First-principles data

Q: What does GGA-PBEsol give for CsLuSn2O6 (space group I-42m) (remark: doubtful)?
A: The harmonic mean of the directional hole effective masses is 2.124 mₑ.